| Compound | Space group | Functional | Remark | Result |
|---|---|---|---|---|
| Sc5Zn | C2/m, monoclinic | r2SCAN meta-GGA | - | net magnetic moment 0.00 μB/formula unit |
| V2Sn2S6TeSe | P3m1 | HSE03 | another spin order may be lower | magnetic moment 2.50 μB per formula unit |
| RhIrSe3 | R-3, rhombohedral | r²SCAN+rVV10 | - | total spin moment per formula unit 0.00 μB |
| Rb2K4Zn2O5 | P42/mnm, tetragonal | r²SCAN+rVV10 | - | total spin moment 0.00 μB/formula unit |
| Cu2CoTeO6 | I212121 | HSE06 hybrid DFT | - | total spin moment 0.00 μB/formula unit |
| Mg11PtW12O48 | C2, monoclinic | r²SCANh | - | net moment per formula unit 0.00 μB |
| Ru5NiIr5Co | Imm2 | DFT (PBEsol) | another spin order may be lower | magnetic moment per formula unit 0.76 μB |
| Bi2Ge2S5 | P-1, triclinic | r²SCAN+rVV10 | - | magnetic moment 0.00 μB/formula unit |
| Cr2N | P-31m | vdW-DF-cx | - | net moment 0.00 μB per formula unit |
| AcRhC2 | P41, tetragonal | r2SCAN meta-GGA | - | net moment per formula unit 0.00 μB |
| PBrCl4 | P-43m, cubic | rev-vdW-DF2 | - | magnetic moment 0.00 μB/formula unit |
| GaAlTe3 | Cm | HSE06 hybrid DFT | - | magnetic moment per formula unit 0.00 μB |
| ZnGaAlSiN4 | Pc, monoclinic | HSE06 hybrid DFT | - | net moment per formula unit 0.00 μB |
| FeZn | Pm-3m, cubic | PBEsol+SOC | another spin order may be lower | net magnetic moment 2.23 μB per formula unit |
| pyrochlore yttrium ruthenate | - | r2SCAN meta-GGA | the magnetic order is undecided | net moment per formula unit 0.00 μB |
| Th2Fe2Sn2C | C2/m, monoclinic | r2SCAN meta-GGA | - | total spin moment 0.00 μB/formula unit |